Calculated properties

formula & space group & method & remark & result \\
\hline
Be$_5$P$_2$O$_7$F$_6$ & C2 & DFT (PBE) & - & magnetic moment 0.00 μB/formula unit \\
Nb$_3$Ra$_2$KO$_{10}$ & Cmc2$_1$ & hybrid DFT (HSE06) & - & total magnetic moment 0.00 μB per formula unit \\
BiI3-type iron trichloride & - & MS2 & not the ground state & net moment per formula unit 1.00 μB \\
Pt$_2$SrBaO$_6$ & P2$_1$/c & DFT (r2SCAN) & - & net moment per formula unit 0.00 μB \\